DFT results

Task: estimate the HSE06 result for Y2PtSi2 (No. 12).
Answer: largest unsigned sphere-projected magnetic moment among yttrium sites 0.13 μ_B